* amorphous Sb18Ge15As5Se62: r²SCAN+D3 (remark: a learned potential made the glass) theoretical band gap E<sub>g</sub> excluding band-tail states 1.667 eV